RhRuScSi in F-43m, no. 216 by DFT-HSE06 => calculated band gap 0.0 eV
ordered ZrSb0.5P0.5 in P63/mmc, no. 194, mobile holes (h⁺) by HSE06 with spin–orbit coupling => thermoelectric power (TEP) at room temperature with doping of 1e+18 per cubic centimetre -23 μV K⁻¹, thermoelectric power (TEP) at room temperature with doping of 1e+19 per cubic centimetre -23 μV K⁻¹, thermoelectric power (TEP) at room temperature with doping of 1e+20 per cubic centimetre -23 μV K⁻¹, thermoelectric power (TEP) at room temperature with doping of 1e+21 per cubic centimetre 10 μV K⁻¹
RuCoSi in P4/nmm, no. 129 by DFT-r2SCAN => modulus of elasticity in shear 84.3 GPa, Young's modulus 225 GPa, transverse contraction ratio 0.33, crystal density 8.53 g/cm3, bulk modulus under hydrostatic loading 227 GPa, elastic anisotropy (universal index) 1.3
BiTeCl on Bi2Te2Se by r2SCAN+rVV10 => binding energy per unit area 10.6 meV/Å^2, van der Waals gap 3.45 angstrom, interface dipole 0.0224 eV
InSbO4 in P21/c, no. 14, Sn_In, in the growth regime where the defect forms most readily by r2SCAN with HSE06 band edges => formation energy in the +1 charge state with the Fermi level at the valence band maximum -2.70 eV, formation energy in the 0 charge state with the Fermi level at the valence band maximum 0.02 eV
Ni2Y5Sb in I4/mcm, no. 140 by DFT-r2SCAN => C11 95.1 GPa, C12 55.0 GPa, C13 56.2 GPa, C33 81.4 GPa, C44 35.6 GPa, C66 24.2 GPa
amorphous Si68Zn32 oxide by DFT-r2SCAN (remark: a learned potential made the glass) => dielectric constant κ (static) 5.621
Rh2Mg2Ge in C2/m, no. 12 by HSE12s => D(E) averaged from about 0.4 eV below to about 0.4 eV above EF 0.336 states/eV per atom